Simulation summary

## CoSrKF6 (P-1, no. 2)
a learned potential, harmonic, at constant volume, on a structure that the potential relaxed and DFT didn't results
lattice specific heat Cv at 298 K (harmonic phonons, ML potential): 190.8 J/(mol K)

## rhombohedral FeF3 (R-3c, no. 167)
harmonic phonons (r²SCAN+U, with PBEsol+U's Born charges) results
ratio of upper to lower edge of the lowest phonon band gap (r2SCAN+U, 1 if no gap): 1.13
vibrational zero-point energy at the r2SCAN+U level: 54.7 meV per atom
r2SCAN+U vibrational entropy S_vib at 298 K: 90.4 J/(mol K)
phonon heat capacity at 298 K in the harmonic approximation (r2SCAN+U): 82.4 J/(mol K)
expt.: standard entropy = 98.32 J/(mol K) (298 K), heat capacity = 91 J/(mol K) (D0_12, 298 K)

## Sc4Ag3Rh (Im-3m)
PBEsol results
isotropically averaged linear thermal expansion coefficient (TEC) at 300 K: 14.88 ×10⁻⁶ K⁻¹
heat-capacity-weighted average of the mode Grüneisen parameters at 300 K: 2.141
Cp at 300 K: 201.44 J/(mol K)
entropy at 298.15 K: 321.52 J/(mol K)

## SnLu2C (P63/mmc, no. 194), element: Sn
PBEsol, harmonic results
upper bound over lower bound of the lowest phononic bandgap from DFT-PBEsol (taken as 1 without a gap): 1.99
zero-point vibrational energy calculated with PBEsol: 35.4 meV per atom
phonon entropy at 298 K calculated with the PBEsol functional: 144.8 J/(mol K)
Sn-projected mean phonon frequency from PBEsol: 77 cm^-1
mean force constant of Sn (PBEsol): 54 N/m
PBEsol rms displacement of Sn along one axis at 0 K: 0.0492 angstrom